DFT results

Task: estimate the r2SCAN+D4 result for palmierite-type barium orthovanadate (remark: the highest of several in any direction).
Answer: wavenumber of the LO mode at the zone centre 938 cm⁻¹